DFT results

## LaCoThS$_5$ (space group Cc, #9)
r²SCAN+rVV10 results
cell volume V (Z = 4): 689.3 Å³

## Ge$_2$STe (space group R$\bar{3}$m, #166)
PBE results
volume of the unit cell (hexagonal axes): 287.6 Å³
number of formula units Z: 3

## YScAl$_2$O$_6$ (space group C2/c, #15)
PBE results
unit cell volume: 479.2 Å³
number of formula units Z: 4

## Na$_3$Mn$_2$P$_3$ (space group P2$_1$, #4)
r²SCAN results
volume of the conventional unit cell: 631.4 Å³
number of formula units Z: 4

## Sc$_3$ZrN (space group P6$_3$/mmc, #194)
r²SCAN results
cell volume: 381.2 Å³
number of atoms in the cell: 20
volume per atom: 19.06 Å³

## Sr$_2$AlSi$_2$ (space group C2/m, #12)
r²SCAN results
cell volume (20 atoms): 524.4 Å³

## MnFe3Pd3Ni (space group Pmm2)
PBEsol results
volume of the conventional unit cell: 102.7 Å³
number of formula units Z: 1
volume per atom: 12.84 Å³

## Co$_2$Pt (space group Cmcm, #63)
r²SCAN+rVV10 results
unit cell volume (Z = 4): 147.3 Å³
volume per atom: 12.28 Å³